formula, symmetry, system, method, remark, result
AgHg2AlS4, I-42m, Ni on Al's site, r2SCAN with HSE06 band edges, further charges may be stable, number of singly occupied orbitals in the 0 charge state 3; number of singly occupied orbitals in the -1 charge state 2
stannite Ag2ZnSnS4, -, zinc antisite on the silver site, r2SCAN with HSE06 band edges, further charges may be stable, number of singly occupied orbitals in the +1 charge state 0.00; number of singly occupied orbitals in the 0 charge state 1
MnAlSi, I4mm, As on Si's site, r2SCAN with HSE06 band edges, further charges may be stable, number of singly occupied orbitals in the +1 charge state 0.00; number of singly occupied orbitals in the 0 charge state 1
AgMg2InTe4, I-42m, Fe on Mg's site, r2SCAN+rVV10 with HSE06 band edges, -, number of singly occupied orbitals in the +1 charge state 5; number of singly occupied orbitals in the 0 charge state 4; number of singly occupied orbitals in the -1 charge state 3
Y2ScInS6, R3, Sn on In's site, r2SCAN with HSE06 band edges, -, number of singly occupied orbitals in the +1 charge state 0.00; number of singly occupied orbitals in the 0 charge state 1; number of singly occupied orbitals in the -1 charge state 0.00
2H delafossite AgCoO2, -, fluorine substitutional on oxygen, r2SCAN with HSE06 band edges, further charges may be stable, number of singly occupied orbitals in the +1 charge state 0.00; number of singly occupied orbitals in the 0 charge state 1
Sc11Nb3O24, "P1, no. 1", "magnesium substitutional on scandium, site 1a: 0.02 0.8 0.68", r2SCAN with HSE06 band edges, further charges may be stable, number of singly occupied orbitals in the +2 charge state 1; number of singly occupied orbitals in the 0 charge state 1; number of singly occupied orbitals in the -1 charge state 0.00
Ge2ON2, "Cmc2_1, no. 36", nickel substitutional on germanium, r2SCAN with HSE06 band edges, -, number of singly occupied orbitals in the +1 charge state 5; number of singly occupied orbitals in the 0 charge state 4; number of singly occupied orbitals in the -1 charge state 3; number of singly occupied orbitals in the -2 charge state 2
BeGeN2, I-42d, N on Ge's site, r2SCAN with HSE06 band edges, -, number of singly occupied orbitals in the +1 charge state 0.00; number of singly occupied orbitals in the 0 charge state 1; number of singly occupied orbitals in the -1 charge state 0.00; number of singly occupied orbitals in the -2 charge state 1
Sr9Cu2Zn4O14, "C2/m, no. 12", "lithium substitutional on zinc, 4i site at (0.39, 0, 0.8)", r2SCAN with HSE06 band edges, further charges may be stable, number of singly occupied orbitals in the 0 charge state 1; number of singly occupied orbitals in the -1 charge state 0.00
La3AgSiS7, "P6_3, no. 173", zirconium substitutional on lanthanum, r2SCAN with HSE06 band edges, further charges may be stable, number of singly occupied orbitals in the +1 charge state 0.00; number of singly occupied orbitals in the 0 charge state 1
Ti3Sn7O20, "Cmmm, no. 65", "fluorine substitutional on oxygen, Wyck. 8o, x/a = 0.2, y/b = 0, z/c = 0.3", r2SCAN with HSE06 band edges, further charges may be stable, number of singly occupied orbitals in the +1 charge state 0.00; number of singly occupied orbitals in the 0 charge state 1
ZnSiAsP, Cc, Nb on Si's site, r2SCAN with HSE06 band edges, -, number of singly occupied orbitals in the +1 charge state 0.00; number of singly occupied orbitals in the 0 charge state 1; number of singly occupied orbitals in the -1 charge state 2
MgCdSn2As4, "I-4, no. 82", "magnesium antisite on the tin site, Wyckoff site 2b, x = 0, y = 0, z = 0.5", r2SCAN+rVV10 with HSE06 band edges, further charges may be stable, number of singly occupied orbitals in the 0 charge state 0.00; number of singly occupied orbitals in the -1 charge state 1; number of singly occupied orbitals in the -2 charge state 0.00
Al4C2SeS, "I-4, no. 82", cobalt substitutional on aluminum, r2SCAN with HSE06 band edges, -, number of singly occupied orbitals in the +2 charge state 2; number of singly occupied orbitals in the +1 charge state 3; number of singly occupied orbitals in the 0 charge state 4; number of singly occupied orbitals in the -1 charge state 3
LiGaW2O8, "P2/c, no. 13", silicon substitutional on gallium, r2SCAN with HSE06 band edges, further charges may be stable, number of singly occupied orbitals in the +1 charge state 0.00; number of singly occupied orbitals in the 0 charge state 1
In2MoO4(TeO3)2, "P2_1/c, no. 14", "fluorine substitutional on oxygen, 4e site (0.08, 0.05, 0.33)", r2SCAN+rVV10 with HSE06 band edges, -, number of singly occupied orbitals in the +1 charge state 0.00; number of singly occupied orbitals in the 0 charge state 1; number of singly occupied orbitals in the -1 charge state 0.00
fluoborite (Mg3(BO3)F3), -, silicon substitutional on boron, r2SCAN with HSE06 band edges, -, number of singly occupied orbitals in the +1 charge state 0.00; number of singly occupied orbitals in the 0 charge state 1; number of singly occupied orbitals in the -1 charge state 0.00
orthorhombic-I HfO2, Pbca, interstitial Li, r2SCAN with HSE06 band edges, -, number of singly occupied orbitals in the +1 charge state 0.00; number of singly occupied orbitals in the 0 charge state 1
Sr2In2O5, "C2/m, no. 12", indium self-interstitial, r2SCAN with HSE06 band edges, -, number of singly occupied orbitals in the +3 charge state 0.00; number of singly occupied orbitals in the +2 charge state 1; number of singly occupied orbitals in the +1 charge state 0.00
Mg2SnGeN4, "Pmn2_1, no. 31", "carbon substitutional on nitrogen, Wyckoff site 4b, x = 0.23, y = 0.82, z = 0.11", r2SCAN with HSE06 band edges, further charges may be stable, number of singly occupied orbitals in the +3 charge state 0.00; number of singly occupied orbitals in the 0 charge state 1; number of singly occupied orbitals in the -1 charge state 0.00
SrGaTaO5, "C2/c, no. 15", tungsten substitutional on tantalum, r2SCAN with HSE06 band edges, -, number of singly occupied orbitals in the +1 charge state 0.00; number of singly occupied orbitals in the 0 charge state 1; number of singly occupied orbitals in the -1 charge state 2; number of singly occupied orbitals in the -2 charge state 3
BaGaAlTe4, P4/nbm, Ga vacancy, r2SCAN+rVV10 with HSE06 band edges, further charges may be stable, number of singly occupied orbitals in the +2 charge state 1; number of singly occupied orbitals in the +1 charge state 0.00; number of singly occupied orbitals in the -2 charge state 1
ZrOS, "P2_13, no. 198", vacant oxygen site, r2SCAN with HSE06 band edges, further charges may be stable, number of singly occupied orbitals in the +2 charge state 0.00; number of singly occupied orbitals in the +1 charge state 1; number of singly occupied orbitals in the 0 charge state 0.00